First-principles data

DyPtF7 (P21/c, No. 14) was studied in r2SCAN meta-GGA, where its single-crystal elastic constant C44 equals 57.4 GPa, its single-crystal elastic constant C55 equals 52.0 GPa, its single-crystal elastic constant C66 equals 41.0 GPa, its single-crystal elastic constant C15 equals 24.4 GPa, its single-crystal elastic constant C25 equals -18.8 GPa and its single-crystal elastic constant C35 equals -1.4 GPa.
Within r2SCAN with HSE06 band edges, the N_O defect in theta-Al2O3 (site 4i at 0.5 0 0.76) is found to have a no. of unpaired e⁻ (charge +1) of 0.00, a no. of unpaired e⁻ (charge 0) of 1 and a no. of unpaired e⁻ (charge -1) of 0.00.